At the rev-vdW-DF2 level, WMnSe4 (C2/m) shows an average distance from the W site to its 6 nearest neighbors of 2.541 Å.